Computed values

When KTaSiS5 (space group No. 2) is calculated with r2SCAN, the 44 component of the elastic stiffness tensor in Voigt notation is 19.5 GPa, the 55 component of the elastic stiffness tensor in Voigt notation is 12.3 GPa, the 66 component of the elastic stiffness tensor in Voigt notation is 6.9 GPa, the 14 component of the elastic stiffness tensor in Voigt notation is -3.5 GPa, the 15 component of the elastic stiffness tensor in Voigt notation is 1.7 GPa and the 16 component of the elastic stiffness tensor in Voigt notation is -0.1 GPa.
We ran r²SCAN+rVV10 on BiCrTe2 (space group R-3m) and found that its 11 component of the elastic stiffness tensor in Voigt notation is 64.2 GPa, its 12 component of the elastic stiffness tensor in Voigt notation is 36.2 GPa, its 13 component of the elastic stiffness tensor in Voigt notation is 29.8 GPa, its 33 component of the elastic stiffness tensor in Voigt notation is 162 GPa, its 44 component of the elastic stiffness tensor in Voigt notation is 4.0 GPa and its 14 component of the elastic stiffness tensor in Voigt notation is 1.3 GPa.
When ZrW2O8 (space group C2/m) is calculated with r²SCAN+rVV10, the 44 component of the elastic stiffness tensor in Voigt notation is 28.3 GPa, the 55 component of the elastic stiffness tensor in Voigt notation is 56.3 GPa, the 66 component of the elastic stiffness tensor in Voigt notation is 39.0 GPa, the 15 component of the elastic stiffness tensor in Voigt notation is 32.2 GPa, the 25 component of the elastic stiffness tensor in Voigt notation is -27.0 GPa and the 35 component of the elastic stiffness tensor in Voigt notation is 20.9 GPa.
We ran r²SCAN+U on RbCrV2O7 (space group No. 13) and found that its 44 component of the elastic stiffness tensor in Voigt notation is 67.5 GPa, its 55 component of the elastic stiffness tensor in Voigt notation is 29.3 GPa, its 66 component of the elastic stiffness tensor in Voigt notation is 40.9 GPa, its 15 component of the elastic stiffness tensor in Voigt notation is -3.5 GPa, its 25 component of the elastic stiffness tensor in Voigt notation is -10.6 GPa and its 35 component of the elastic stiffness tensor in Voigt notation is -22.1 GPa.
We ran r2SCAN on CoNi8Cu2 (space group C2/m) and found that its 44 component of the elastic stiffness tensor in Voigt notation is 135 GPa, its 55 component of the elastic stiffness tensor in Voigt notation is 62.5 GPa, its 66 component of the elastic stiffness tensor in Voigt notation is 131 GPa, its 15 component of the elastic stiffness tensor in Voigt notation is -32.9 GPa, its 25 component of the elastic stiffness tensor in Voigt notation is -0.6 GPa and its 35 component of the elastic stiffness tensor in Voigt notation is 30.6 GPa.
We ran r2SCAN on BaZrV2O8 (space group No. 12) and found that its 11 component of the elastic stiffness tensor in Voigt notation is 54.2 GPa, its 12 component of the elastic stiffness tensor in Voigt notation is 36.4 GPa, its 13 component of the elastic stiffness tensor in Voigt notation is 26.2 GPa, its 22 component of the elastic stiffness tensor in Voigt notation is 147 GPa, its 23 component of the elastic stiffness tensor in Voigt notation is 55.0 GPa and its 33 component of the elastic stiffness tensor in Voigt notation is 106 GPa.
We ran r2SCAN on SrCo2SbN (space group No. 63) and found that its 11 component of the elastic stiffness tensor in Voigt notation is 121 GPa, its 12 component of the elastic stiffness tensor in Voigt notation is 12.1 GPa, its 13 component of the elastic stiffness tensor in Voigt notation is 54.3 GPa, its 22 component of the elastic stiffness tensor in Voigt notation is 124 GPa, its 23 component of the elastic stiffness tensor in Voigt notation is 35.8 GPa and its 33 component of the elastic stiffness tensor in Voigt notation is 148 GPa.
We ran r2SCAN on Sc3Ni2Ag3 (space group P-62m) and found that its 11 component of the elastic stiffness tensor in Voigt notation is 159 GPa, its 12 component of the elastic stiffness tensor in Voigt notation is 85.2 GPa, its 13 component of the elastic stiffness tensor in Voigt notation is 76.7 GPa, its 33 component of the elastic stiffness tensor in Voigt notation is 112 GPa and its 44 component of the elastic stiffness tensor in Voigt notation is 39.5 GPa.
We ran r²SCAN+rVV10 on SrCaBi3 (space group No. 52) and found that its 11 component of the elastic stiffness tensor in Voigt notation is 74.1 GPa, its 12 component of the elastic stiffness tensor in Voigt notation is 30.8 GPa, its 13 component of the elastic stiffness tensor in Voigt notation is 25.5 GPa, its 22 component of the elastic stiffness tensor in Voigt notation is 58.0 GPa, its 23 component of the elastic stiffness tensor in Voigt notation is 29.3 GPa and its 33 component of the elastic stiffness tensor in Voigt notation is 65.2 GPa.
We ran r2SCAN on Sc2TiPt9 (space group P4/mmm) and found that its 11 component of the elastic stiffness tensor in Voigt notation is 336 GPa, its 12 component of the elastic stiffness tensor in Voigt notation is 178 GPa, its 13 component of the elastic stiffness tensor in Voigt notation is 179 GPa, its 33 component of the elastic stiffness tensor in Voigt notation is 335 GPa, its 44 component of the elastic stiffness tensor in Voigt notation is 125 GPa and its 66 component of the elastic stiffness tensor in Voigt notation is 126 GPa.
We ran r²SCAN+rVV10 on C12H22CaO14 (space group No. 5) and found that its 11 component of the elastic stiffness tensor in Voigt notation is 57.6 GPa, its 12 component of the elastic stiffness tensor in Voigt notation is 7.6 GPa, its 13 component of the elastic stiffness tensor in Voigt notation is 19.3 GPa, its 22 component of the elastic stiffness tensor in Voigt notation is 59.0 GPa, its 23 component of the elastic stiffness tensor in Voigt notation is 13.7 GPa and its 33 component of the elastic stiffness tensor in Voigt notation is 44.4 GPa.
When Mg2NiZn3 (space group R-3m) is calculated with r2SCAN, the 11 component of the elastic stiffness tensor in Voigt notation is 171 GPa, the 12 component of the elastic stiffness tensor in Voigt notation is 55.7 GPa, the 13 component of the elastic stiffness tensor in Voigt notation is 47.5 GPa, the 33 component of the elastic stiffness tensor in Voigt notation is 195 GPa, the 44 component of the elastic stiffness tensor in Voigt notation is 64.3 GPa and the 14 component of the elastic stiffness tensor in Voigt notation is 10.3 GPa.
When SrAu3Al3 (space group No. 59) is calculated with r2SCAN, the 44 component of the elastic stiffness tensor in Voigt notation is 21.7 GPa, the 55 component of the elastic stiffness tensor in Voigt notation is 29.8 GPa and the 66 component of the elastic stiffness tensor in Voigt notation is 60.0 GPa.
We ran r2SCAN on LaY2RhPd2Sn3 (space group No. 38) and found that its 11 component of the elastic stiffness tensor in Voigt notation is 131 GPa, its 12 component of the elastic stiffness tensor in Voigt notation is 86.2 GPa, its 13 component of the elastic stiffness tensor in Voigt notation is 84.9 GPa, its 22 component of the elastic stiffness tensor in Voigt notation is 154 GPa, its 23 component of the elastic stiffness tensor in Voigt notation is 61.3 GPa and its 33 component of the elastic stiffness tensor in Voigt notation is 162 GPa.
When BaZnF4 (space group Pnma) is calculated with r2SCAN, the 11 component of the elastic stiffness tensor in Voigt notation is 87.2 GPa, the 12 component of the elastic stiffness tensor in Voigt notation is 62.3 GPa, the 13 component of the elastic stiffness tensor in Voigt notation is 33.5 GPa, the 22 component of the elastic stiffness tensor in Voigt notation is 135 GPa, the 23 component of the elastic stiffness tensor in Voigt notation is 41.7 GPa and the 33 component of the elastic stiffness tensor in Voigt notation is 70.4 GPa.
When BaGa2B2O7 (space group No. 63) is calculated with r2SCAN, the 44 component of the elastic stiffness tensor in Voigt notation is 21.7 GPa, the 55 component of the elastic stiffness tensor in Voigt notation is 15.8 GPa and the 66 component of the elastic stiffness tensor in Voigt notation is 70.1 GPa.